PbU₂S₅ (lead uranium sulfide) [P2₁/c, No. 14]
functional: r²SCAN
elastic constant (C46): -0.5 GPa

Ca₂Cr₂N₃ (calcium chromium nitride) [C2/m, No. 12]
functional: r²SCAN
elastic constant (C46): 6.9 GPa